First-principles data

DFT (r2SCAN) predicts that CrNi₅Pt₆ (Immm, orthorhombic) has an average volume of chromium atoms by Bader partitioning of 9.3 Å³, an average volume of nickel atoms by Bader partitioning of 10.0 Å³ and an average volume of platinum atoms by Bader partitioning of 16.7 Å³.

DFT (r2SCAN) gives Sr₃Al₂Sn₂ (Immm, orthorhombic) a real part ε1 of the complex permittivity for 633 nm light of 11 and an imaginary permittivity ε″ at 633 nm of 16.

DFT (r2SCAN) predicts that cubic langbeinite Rb₂Cd₂(SO₄)₃ has a vibrational free energy at 50 K of 80 meV/atom, a vibrational free energy at 100 K of 76 meV/atom, a vibrational free energy at 200 K of 61 meV/atom, a vibrational free energy at 298 K of 39 meV/atom, a vibrational free energy at 600 K of -63 meV/atom and a vibrational free energy at 1000 K of -250 meV/atom.

DFT (r2SCAN) gives YZrRh (Pmmn, orthorhombic) a zz component of the Rh electric-field-gradient tensor in its principal axis system of -13.5 ×10²¹ V/m² and a Rh quadrupolar asymmetry parameter ηQ of 0.10.

DFT (r2SCAN) gives Y₂Pt₂Bi (P4/mbm, tetragonal) an ε2^inter(0.5 eV) of 32, an ε2^inter(0.75 eV) of 22, an ε2^inter(1 eV) of 31, an ε2^inter(1.25 eV) of 31, an ε2^inter(1.5 eV) of 31 and an ε2^inter(2 eV) of 22.

DFT (r2SCAN) predicts that LaCr₄Al₈ (I4/mmm, tetragonal) has a mean Bader charge on lanthanum atoms of 1.31 e, a mean Bader charge on chromium atoms of -0.35 e and a mean Bader charge on aluminum atoms of 0.01 e.

DFT (r2SCAN) gives Ca₆SnO₈ (Fm3̄m, cubic) a 1D u_rms(Ca) at 0 K of 0.046 angstrom, a 1D u_rms(Sn) at 0 K of 0.030 angstrom and a 1D u_rms(O) at 0 K of 0.055 angstrom.

r²SCAN+U predicts that DyCrTeO6 (P-31c) (at 300 K) has a lattice thermal conductivity (κl) along [100] of 12 W/m·K, a LTC along the b-axis of 12 W/m·K and a κL along c of 10 W/m·K.